Computed values

HSE06 gives Sr4LaMn5O13 (Pm) a calculated VBM–CBM gap of 2.63 eV.